Simulation summary

DFT-r2SCAN run on Mg₂₄Tb₅ (No. 217) finished: shear modulus = 23.6 GPa, modulus of elasticity in tension = 59.5 GPa, Poisson's ratio = 0.26, calculated density = 3.21 g/cc, B = 41.4 GPa, universal anisotropy index A^U = 0.20
r2SCAN+rVV10 run on Rb2KGaBi2 (Ibam) finished: V_zz at the Rb nucleus = -4.68 ×10²¹ V/m², (V_xx − V_yy)/V_zz at the Rb site = 0.32, abs(C_Q) for Rb = 15.1 MHz, frequency of the uppermost Rb NQR line = 7.68 MHz, V_zz at the K nucleus = 2.24 ×10²¹ V/m², (V_xx − V_yy)/V_zz at the K site = 0.82
r2SCAN+rVV10 run on GaTeI (No. 62), (0 1 0) surface plane finished: E_surf = 0.1 J m⁻²
r2SCAN with HSE06 band edges run on Sn₂MgO₅ (No. 63), V_O defect, 8f position, fractional coordinates 0, 0.05, 0.12, synthesis conditions most favouring the defect (remark: further charges may be stable) finished: formation energy with the Fermi level at midgap = -0.13 eV
DFT-r2SCAN run on InHgPdBa (No. 160) finished: lowest Γ-point phonon frequency excluding acoustic modes (imaginary reported as negative) = 46.84 cm⁻¹
r2SCAN+U+rVV10 run on LiAgFeBr5 (C2/c) finished: average on-site plus induced spin moment μ_s per Fe = 5 μB
Hartree-Fock run on C24H18N6 (P-1), +2.4% biaxial strain in the (010) plane, other dimensions held finished: theoretical smallest valence-to-conduction band gap at the same k-point = 5.492 eV
DFT-PBEsol run on In₆Ir (No. 123), biaxial ε_∥ = -1.5%, (110) plane finished: electronic DOS in a window of about ±0.2 eV centered on the Fermi energy = 0.443 states/eV per atom, strain energy per atom = 1.333 meV per atom, direction-averaged in-plane stress σ_ip (positive for tension) = -0.921 GPa
DFT-r2SCAN run on In₆TeO₁₂ (No. 148) finished: square root of the per-axis mean-square displacement (MSD) of In at 0 K = 0.034 Å, square root of the per-axis mean-square displacement (MSD) of Te at 0 K = 0.027 Å, square root of the per-axis mean-square displacement (MSD) of O at 0 K = 0.055 Å
DFT-r2SCAN run on InMg₂PN₄ (No. 31) finished: r2SCAN-BTE κ_l ∥ a at 300 K = 33.42 W/m-K, lattice thermal cond. κ_latt ∥ b (T = 300 K, r2SCAN, Boltzmann eq.) = 25.26 W/m-K, r2SCAN BTE lattice thermal conductivity along c at 300 K = 32.06 W/m-K, phonon mean-free-path at a normalised accumulated thermal conductivity of 0.5 at 300 K (Peierls–Boltzmann equation, r²SCAN) = 355.5 nm, isotope-pure κ_ph at T = 300 K, averaged over directions (BTE, r2SCAN) = 30.79 W/m-K, four-phonon contribution to the total scattering rate of heat-carrying phonons at 300 K (BTE, r2SCAN) = 2.2 %
DFT-r2SCAN run on bismuth on top of a-Al₂O₃ (remark: a learned potential made the glass) finished: work function of the separated electrode = 3.995 eV, unrelaxed W_sep = 0.157 J m⁻²
r2SCAN+rVV10 run on BiBa₃P (No. 62) finished: K_0 = 29 GPa
r2SCAN+rVV10 run on hexagonal aluminum diboride (0001) with a cubic titanium nitride (100) overlayer, lattice match 3 finished: work of separation per unit area = 1.98 J m⁻², shortest interfacial contact distance = 2.39 Å, Φ(TiN) − Φ(AlB₂) = -3.14 eV
r2SCAN+rVV10 run on hexagonal tungsten diselenide (0001) with a rhombohedral Bi₂Te₂S(0001) overlayer finished: work of separation per unit area = 0.263 J m⁻², shortest interfacial contact distance = 3.60 Å, dipole potential step across the interface = 0.0334 eV
DFT-r2SCAN run on Ga₂ZnAu₂La (No. 164) finished: intensity reflection coefficient at 450 nm = 49 %, intensity reflection coefficient at 550 nm = 51 %, intensity reflection coefficient at 633 nm = 53 %, intensity reflection coefficient at 650 nm = 53 %
DFT-r2SCAN run on ZnIr₂Ca₃ (No. 167), 193Ir Mössbauer effect finished: Ir isomer shift δ (vs. Ir metal) = 1.99 mm/s